DFT results

LiNb2Cl6 in C2/m was studied in r²SCAN+rVV10, where its nearest neighbours (Li–Cl) equals 2.44 Å and its nearest neighbours (Nb–Cl) equals 2.48 Å.

Within r2SCAN meta-GGA, hexagonal Ag2Au6Si in P-62m is found to have a resistivity times mean free path along worst axis of 20.8 ×10⁻¹⁶ Ω m².

monoclinic K4Na2TeO6 in P2_1/c was studied in HSE06 hybrid DFT, where its electronic permittivity equals 2.75, its refractive index equals 1.66, its birefringence equals 0.019, its reflectance below the gap equals 0.061 and its electronic polarisability equals 17.6 Å³ per formula unit.

tetragonal Ti5Ir4In in P4/mmm was studied in r2SCAN meta-GGA, where its mean Bader charge (Ti) equals 1.43 e, its mean Bader charge (Ir) equals -1.58 e and its mean Bader charge (In) equals -0.82 e.

monoclinic KBeUS4 in P2_1/m was studied in r2SCAN meta-GGA, where its sizes of spin moments (with spin-orbit coupling, U) equals 1.09 μB.

hexagonal Sc2Se in P6_3/mmc was studied in HSE06 hybrid DFT, where its sizes of the largest moments within atomic spheres (Sc) equals 0.33 μB.

Within r2SCAN meta-GGA, monoclinic Ba8PdPtAu2 in P2/m is found to have a shear modulus of 7.7 GPa, a Young's modulus of 20.4 GPa, a Poisson ratio of 0.33, a density of 5.31 g/cm³, a hydrostatic bulk modulus of 19.7 GPa and a universal anisotropy index of 1.4.

Within r2SCAN meta-GGA, tetragonal Ta5W in P4/mmm is found to have a resistivity times mean free path along worst axis of 10.4 ×10⁻¹⁶ Ω m².

Within r²SCANh, 2H-WSe2 (+2.25% biaxial strain in the (0001) plane) is found to have a computed band gap of 1.3 eV. In experiments on unstrained WSe2 (P63/mmc), the band gap is 1.2 eV (indirect).

cubic AcMn3Ga4O12 in Im-3 was studied in r²SCAN+U, where its distance to the next valence band of its spin equals 0.00 eV.

Within r²SCAN with HSE06 band edges, Ti_i in orthorhombic Ti3O3N2 in Cmcm (remark: further charges may be stable) is found to have a zero phonon line (hole capture at charge +3) of 1.85 eV, a relaxation energy (hole capture at charge +3) of 0.65 eV, a mean phonon energy (hole capture at charge +3) of 66 meV, a lower bound on the Huang Rhys factor (hole capture at charge +3) of 9.8 and an emission peak if radiative (hole capture at charge +3) of 1.20 eV.

Within r²SCAN + SOC, monoclinic SrP2 in P2_1/c (remark: The undoped crystal's own electrons and holes change the coefficient by 10 μV/K or more up to 10¹⁸ per cm³ at 900 K, and the second set's often at heavier doping and lower temperature too. Those values hang on the gap, and on giving electrons and holes the same relaxation time. r2SCAN usually makes a gap too narrow. HSE06 gives these bands a gap of 1.44 eV) is found to have a undoped Seebeck coefficient (600 K) of -193 μV/K and a undoped Seebeck coefficient (900 K) of -131 μV/K.

Within DFT-LDA, L21 MnCo2Si is found to have a largest spin moment on one atom of 2.848 μB. In the lab, it shows an ordered moment of 3.6 μB (L21, for Mn).

Within r²SCAN+D3(BJ)-ATM+SOC, monoclinic In2Al4As3Sb3 in Cm is found to have a formation energy of -0.3 eV/atom.

tetragonal BaRu2SiP in I4mm (-3% uniaxial strain along [001]) was studied in r2SCAN meta-GGA, where its lattice constant a equals 4.178 Å, its lattice constant c equals 11.33 Å, its density equals 6.694 g/cm³, its mean distance to the nearest neighbour equals 2.546 Å, its shortest distance from Ru to its first shell of neighbours equals 2.314 Å and its longest distance from Ru to its first shell of neighbours equals 2.347 Å.

Within r2SCAN meta-GGA, orthorhombic Mg3ZnIn2 in Ibam is found to have a plasma frequency of 5.96 eV, a rms Fermi velocity of 9.77 ×10⁵ m/s, a resistivity times mean free path of 14.5 ×10⁻¹⁶ Ω m², a lowest plasma frequency of 4.74 eV, a highest plasma frequency of 6.58 eV and a resistivity times mean free path along best axis of 12.6 ×10⁻¹⁶ Ω m².

Within r²SCAN+rVV10, monoclinic Na3Y2USe6 in C2/m is found to have an effective density of valence states at 300 K of 7.1e+20 per cm³, a distance to the next valence band of its spin of 0.00 eV and a distance to the valence top of the other spin of 2.07 eV.

monoclinic Nb2Co2SiGe in P2_1/m (2 + 2 superlattice) was studied in MACE-MPA-0 (machine-learned potential), where its volume equals 14 Å³/atom.

Electrons in Ca2Bi2O7 in Imma was studied in HSE06 + SOC, where its Seebeck coefficient at 300 K (doping 1e+18 per cm³) equals -339 μV/K, its Seebeck coefficient at 300 K (doping 1e+19 per cm³) equals -157 μV/K and its Seebeck coefficient at 300 K (doping 1e+20 per cm³) equals -44 μV/K.

Within HSE06 + SOC, electron transport in wurtzite-stannite Ag2HgSnSe4 is found to have a highest power factor over relaxation time (300 K) of 0.89 ×10¹⁰ W/(m K² s), a highest power factor over relaxation time (600 K) of 2.7 ×10¹⁰ W/(m K² s) and a highest power factor over relaxation time (900 K) of 5.1 ×10¹⁰ W/(m K² s).

Within r2SCAN meta-GGA, tetragonal Sr5Sn2Ge in I4/mcm is found to have a formation energy of -0.7 eV/atom.

Within r2SCAN meta-GGA, the Mg_Hf–Al_Hf complex in m-HfO2 (remark: the host may rearrange around Al_Hf–Mg_Hf(-1)) is found to have a transition level above valence band (-1/-3) of 1.11 eV.

monoclinic Ga2Al2Te5S in Cm was studied in HSE06+D3(BJ) (remark: doubtful: this method may have relaxed the cell to another structure than the given one), where its computed band gap equals 1.0 eV.

Within Boltzmann equation in the hybrid HSE06, trigonal Co2Al4O9 in P-3c1 (temperature: 300) is found to have a mean lattice thermal conductivity at 300 K by the Boltzmann equation in HSE06 of 34.95 W/(m K), a lattice thermal conductivity in HSE06 at 300 K in the worst direction of 34.8 W/(m K), a ratio of the best direction's lattice thermal conductivity to the worst's at 300 K by the Boltzmann equation in HSE06 of 1.02, a mean width of the phonons, as a share of their frequency, at 300 K by the Boltzmann equation in HSE06 of 0.53 % and a share of the lattice thermal conductivity that is tunnelling between modes at 300 K by the Boltzmann equation in HSE06 of 1.72 %.